First-principles data

[r2SCAN meta-GGA] Ga2TaHf2 (space group P4/mbm, No. 127): E above hull = 56 meV atom⁻¹, atomization energy per atom = 5.74 eV per atom, density of states at the Fermi level = 0.64 per eV per atom, bare Sommerfeld coefficient = 7.55 mJ/(mol K²), volumetric mass density = 12.38 g cm⁻³, formation energy per atom including spin-orbit coupling = -0.472 eV per atom
[PBEsol+DMFT] CsCl-type iron monoaluminide (FeAl): Sommerfeld constant = 11.148 mJ/(mol K²)
[r2SCAN meta-GGA] Zn4MoTi5 (space group P4/mmm, No. 123): E above hull = 19 meV atom⁻¹, atomization energy per atom = 3.72 eV per atom, density of states at the Fermi level = 0.55 per eV per atom, bare Sommerfeld coefficient = 13.0 mJ/(mol K²), volumetric mass density = 6.37 g cm⁻³
[r2SCAN meta-GGA] ordered AgTe0.5Se1.5 (space group Immm, No. 71): E above hull = 14 meV atom⁻¹, atomization energy per atom = 2.67 eV per atom, density of states at the Fermi level = 0.26 per eV per atom, bare Sommerfeld coefficient = 1.86 mJ/(mol K²), volumetric mass density = 7.06 g cm⁻³, formation energy per atom including spin-orbit coupling = -0.064 eV per atom
[r2SCAN meta-GGA] AlAg5 (space group P-62m, No. 189): E above hull = 24 meV atom⁻¹, atomization energy per atom = 3.02 eV per atom, density of states at the Fermi level = 0.23 per eV per atom, bare Sommerfeld coefficient = 3.30 mJ/(mol K²), volumetric mass density = 9.31 g cm⁻³
[r2SCAN+rVV10] PuIBr (space group C2/m, No. 12): E above hull = 37 meV atom⁻¹, atomization energy per atom = 3.78 eV per atom, density of states at the Fermi level = 0.61 per eV per atom, bare Sommerfeld coefficient = 4.29 mJ/(mol K²), volumetric mass density = 7.20 g cm⁻³, formation energy per atom including spin-orbit coupling = -1.501 eV per atom
[r2SCAN+rVV10] a-(In2O3)0.65(Ga2O3)0.35 (remark: a learned potential made the glass): vibrational entropy at 300 K = 2.59 k_B per atom, zero-point vibrational energy = 63.6 meV atom⁻¹
[r2SCAN meta-GGA] delta-Al3Pd2 (space group P-3m1, No. 164): vibrational entropy at 50 K = 8.0 J/(mol K), vibrational entropy at 100 K = 37.5 J/(mol K), vibrational entropy at 200 K = 95.5 J/(mol K), vibrational entropy at 298 K = 139.0 J/(mol K), vibrational entropy at 600 K = 221.5 J/(mol K), vibrational entropy at 1000 K = 284.0 J/(mol K)
[r2SCAN+rVV10] IrLa4Se3 (space group Cmmm, No. 65): E above hull = 21 meV atom⁻¹, atomization energy per atom = 5.96 eV per atom, density of states at the Fermi level = 0.77 per eV per atom, bare Sommerfeld coefficient = 14.64 mJ/(mol K²), volumetric mass density = 7.23 g cm⁻³, formation energy per atom including spin-orbit coupling = -1.878 eV per atom
[r2SCAN meta-GGA] FeCrMo (space group R-3m, No. 166): E above hull = 230 meV atom⁻¹, atomization energy per atom = 4.36 eV per atom, density of states at the Fermi level = 1.16 per eV per atom, bare Sommerfeld coefficient = 8.22 mJ/(mol K²), volumetric mass density = 8.76 g cm⁻³
[r2SCAN meta-GGA] PdRhLa3 (space group P-1, No. 2): E above hull = 49 meV atom⁻¹, atomization energy per atom = 4.92 eV per atom, density of states at the Fermi level = 0.89 per eV per atom, bare Sommerfeld coefficient = 10.55 mJ/(mol K²), volumetric mass density = 7.16 g cm⁻³
[DFT (PBEsol)] SrAgP (space group P-6m2): lowest ω_opt(Γ) (< 0 if imaginary) = 112.6 cm^-1, direction-averaged CLTE at 300 K = 14.89 ppm/K, basal-plane linear expansion coefficient α_⊥ at 300 K = 12.08 ppm/K, CTE ∥ c at 300 K = 20.50 ppm/K, Grüneisen parameter at 300 K = 1.583, constant-pressure heat capacity (Cp) at 300 K = 73.05 J/(mol K)